Simulation summary

LuNi$_{4}$In [F$\bar{4}$3m] / r²SCAN / unit cell volume: 331.7 Å³ / number of atoms in the cell: 24 / volume per atom: 13.82 Å³